First-principles data

Calculations on KInCl3 [P-3] with r2SCAN+rVV10 yield a band centre from the valence band top (filled shells, Cl 3p) of -1.86 eV.

Calculations on a nitrogen-for-oxygen substitution in Sr2ScSbO6 [P2_1/c] (reduced coordinates (0.31, 0.23, 0.03), position 4e) with r2SCAN with HSE06 band edges yield a zero phonon line (electron capture at charge 0) of 3.41 eV, a relaxation energy (electron capture at charge 0) of 1.14 eV, a mean phonon energy (electron capture at charge 0) of 58 meV, a lower bound on the Huang Rhys factor (electron capture at charge 0) of 19.7 and an emission peak if radiative (electron capture at charge 0) of 2.26 eV.